{"formula": "CdI2-type silicon disulfide", "sg": "P-3m1", "case": "uniaxial [11-20] strain of +2.25%", "xc": "PBEsol+D3", "energy relative to the unstrained structure [meV atom⁻¹]": 4.887, "tension-positive uniaxial stress [GPa]": 4.131}
{"formula": "CsNdCuTe3", "sg": "Cmcm", "case": "(100)-oriented surface", "xc": "r²SCAN+rVV10", "work function Φ [eV]": 4.3}
{"formula": "InVO4 (indium vanadate)", "sg": "I4_1/amd", "xc": "DFT (r2SCAN)", "modulus of the vanadium nuclear quadrupole coupling e²Qq/h [MHz]": 1.50, "highest zero-field quadrupole resonance frequency of the V nuclei [MHz]": 0.322, "electric field gradient Vzz at O [×10²¹ V/m²]": 4.81, "asymmetry parameter of the electric field gradient at O": 0.57, "modulus of the oxygen nuclear quadrupole coupling e²Qq/h [MHz]": 2.98, "highest zero-field quadrupole resonance frequency of the O nuclei [MHz]": 0.845}
{"formula": "β-NaFeO2-type cadmium germanium nitride", "xc": "r²SCAN+SOC", "intrinsic carrier density at 900 K [per cm³]": 1.3e+16}
{"formula": "Tl3Au2Br7", "sg": "I4/mmm", "xc": "r²SCAN+rVV10", "cell volume per atom [Å^3/atom]": 31}
{"formula": "CaYPtCu", "sg": "F-43m", "xc": "DFT (r2SCAN)", "absorption cross section per unit volume of a small sphere in water from 400 to 700 nm [μm²/μm³]": 30, "absorption cross section per unit volume of a small sphere in water from 700 to 1350 nm [μm²/μm³]": 8.6}
{"formula": "CaScMo2O8", "sg": "I-4", "xc": "hybrid DFT (HSE06)", "maximum absolute site-projected moment within Mo spheres [Bohr magnetons]": 0.45}
{"formula": "ZrWMoO8 (zirconium tungsten molybdate)", "sg": "P3m1", "xc": "hybrid DFT (HSE06)", "calculated minimum direct band gap [eV]": 4.78, "calculated fundamental gap including spin–orbit effects [eV]": 4.71, "calculated direct gap Eg,dir with spin-orbit coupling included [eV]": 4.71}
{"formula": "Mg4AuGa", "sg": "R-3m", "xc": "DFT (r2SCAN)", "calculated fundamental gap including spin–orbit effects [eV]": 0.00}
{"formula": "C8H20Cl4O6Tc", "sg": "Fdd2", "xc": "r²SCAN+rVV10", "ΔEf [eV per atom]": -0.6}
{"formula": "GeBr2F10", "sg": "P2_1/c", "xc": "r²SCAN+rVV10", "stiffness matrix element C46 [GPa]": 0.4}
{"formula": "alpha-potassium erbium tungstate", "case": "(021)-oriented surface, O (out of 3 O) termination above O, K, 2 O (out of 3 O) and W2O", "xc": "DFT (r2SCAN)", "remark": "4f levels left out", "height of occupied surface states above the valence-band maximum (VBM) [eV]": 0.73, "directionally averaged tensile surface stress [N/m]": 0.6}